Within r2SCAN, monoclinic sodium biselenate (P21/c, #14) (absolute temperature 300 K) is found to have a κ_lat of 1.2 W/m-K, a κ_L (isotopically pure) of 1.2 W/m-K, a lattice thermal conductivity at a grain size of 100 nm of 1.1 W/m-K, a phononic thermal diffusivity of 0.56 mm²/s and an isochoric heat capacity Cv of 2.15 MJ/(m³ K).